Within r²SCAN, Al substituting for Si (next to 6 Fe, 1 Ir and 6 Si) in Fe3IrSi4 (space group R3) (1 of 16 replaced) (remark: doubtful: the cells may differ in a second way, such as a distortion that only some of them made, so their differences needn't come from the stated change) is found to have an average nearest-neighbor distance at the 13-coordinate dopant site of 2.632 Å.